DFT results

Task: estimate the PET-OMat-S (machine-learned potential) result for NiCoSi₄ in R-3m, no. 166 (under uniaxial strain of -1.5% in the [0001] direction).
Answer: energy relative to the unstrained cell 1.408 meV/atom and uniaxial stress, positive in tension -2.475 GPa

Task: estimate the DFT (PBEsol) result for maldonite (BiAu₂).
Answer: density of states within about 0.2 eV of the Fermi level 0.227 states/eV per atom, shear modulus (Hill average) 28.68 GPa, Young's modulus (Hill average) 79.86 GPa, elastic constant C11 154.5 GPa, elastic constant C12 107.7 GPa and elastic constant C44 32.86 GPa

Task: estimate the r2SCAN with independent particles and HSE06's gap, at long wavelengths result for B₂S₃ in P1, no. 1.
Answer: long-wave birefringence by independent particles 0.591 and long-wave refractive index by independent particles 2.11

Q: What does r2SCAN+rVV10 give for Bi₂InLiCs₂ in Ibam, no. 72?
A: The bulk modulus is 17 GPa.